formula & space group & functional & result \\
\hline
tetragonal ordered MgTe$_{0.8}$S$_{0.2}$ & No. 119 & HSEsol & volume of the conventional unit cell 611.2 Å³; number of atoms in the cell 20 \\
MoRe2B & Cmcm & GGA-PBEsol & volume of the conventional unit cell (Z = 4) 198.4 Å³ \\
hexagonal TiO$_2$ & No. 194 & PET-OMat-S (machine-learned potential) & volume of the unit cell (Z = 4) 297.5 Å³ \\
TaVC2 & Pmmn & PET-OMAD-S (machine-learned potential) & volume of the unit cell (8 atoms) 79.47 Å³; volume per atom 9.934 Å³ \\
hexagonal Ir$_2$B$_3$ & No. 194 & r²SCAN & unit cell volume (10 atoms) 101.5 Å³; volume per atom 10.15 Å³ \\
monoclinic LaIBr & No. 11 & vdW-DF-C09 & volume of the unit cell (6 atoms) 209.7 Å³; volume per atom 34.94 Å³ \\
Ca2UP2O10 & C2/m & HISS & unit-cell volume 387.6 Å³; number of atoms in the cell 30 \\
KPbSeI & R3m & r²SCAN & cell volume V (hexagonal axes) 432.9 Å³; number of formula units Z 3 \\
stannite Cu$_2$HgSiTe$_4$ & No. 121 & PET-MAD-S 1.6 (machine-learned potential) & volume of the conventional unit cell (16 atoms) 449.6 Å³; volume per atom 28.10 Å³ \\
CCl2F3I & Cmce & HSE06+D3 & conventional cell volume (Z = 8) 1242 Å³; volume per atom 22.17 Å³ \\
monoclinic NaSbS$_2$ & - & HSE & cell volume V 392.6 Å³; number of formula units Z 4; volume per atom 24.53 Å³ \\
ε-InSe & - & PBE+D3(BJ) & cell volume (8 atoms) 232.2 Å³ \\